zinc gallium aluminum sulfide ZnGaAlS₄ (#82) by r2SCAN -> net magnetic moment 0.00 μB per formula unit
La-Ni-Zn compound LaNi₂Zn₅ (#71) by r2SCAN -> net magnetic moment 0.00 μB per formula unit
NaSbN₂ (#141) by r2SCAN -> net magnetic moment 0.00 μB per formula unit
Fe-Co compound Fe₂Co (#12) by r2SCAN -> net magnetic moment 7.43 μB per formula unit
Fe-Pt-Ni compound FePtNi₂ (#6) by r2SCAN (remark: another spin order may be lower) -> net magnetic moment 5.00 μB per formula unit
cesium sodium titanium oxide CsNaTiO₃ (#63) by r2SCAN -> net magnetic moment 0.00 μB per formula unit
lithium cobalt gallium selenide LiCo₂GaSe₄ (#121) by SCAN+rVV10 -> net magnetic moment 0.00 μB per formula unit
Cu₂TlSe₂O₁₀ (#12) by PBE+U -> net magnetic moment 1.00 μB per formula unit
Ti-Ta-Zn compound Ti₂TaZn₂ (#139) by r2SCAN -> net magnetic moment 0.00 μB per formula unit
Na2CuHgCl6 (P1) by r2SCAN+rVV10 -> net magnetic moment 0.00 μB per formula unit
BiZr4Te3 (P-6m2) by r2SCAN+D4 -> net magnetic moment 0.00 μB per formula unit
Nb-Rh-Co compound NbRhCo₄ (#216) by r2SCAN+rVV10 -> net magnetic moment 7.19 μB per formula unit
Ag2La2Ti3O10 (I4/mmm) by PBE -> net magnetic moment 0.00 μB per formula unit
cesium potassium molybdenum bromide Cs₂KMoBr₆ (#225) by PBEsol (remark: other calculations of this phase find no net moment) -> net magnetic moment 3.0 μB per formula unit
Sr3IrO5 (C2/c) by r2SCAN -> net magnetic moment 0.00 μB per formula unit
Rh-Ni-Ag compound RhNiAg₄ (#47) by HSE06 (remark: another spin order may be lower) -> net magnetic moment 1.91 μB per formula unit
Rb₃Nb(O₂)₄ (#121) by r2SCAN -> net magnetic moment 0.00 μB per formula unit
lithium iridium fluoride Li₂IrF₆ (#162) by r2SCAN -> net magnetic moment 0.00 μB per formula unit
La3Cu2In3 (Cmcm) by r2SCAN+rVV10 -> net magnetic moment 0.00 μB per formula unit
Pt-Pd-Ni-Al compound PtPdNiAl (#47) by OFR2 -> net magnetic moment 0.66 μB per formula unit
titanium tantalum nickel carbide Ti₂Ta₂Ni₂C (#119) by r2SCAN -> net magnetic moment 0.00 μB per formula unit
cobalt nickel silicide CoNiSi₂ (#25) by r2SCAN -> net magnetic moment 0.50 μB per formula unit
sodium iron fluoride NaFeF₆ (#102) by r2SCAN+U -> net magnetic moment 3.00 μB per formula unit
Rh-Pd-Al compound RhPdAl₂ (#123) by r2SCAN -> net magnetic moment 0.00 μB per formula unit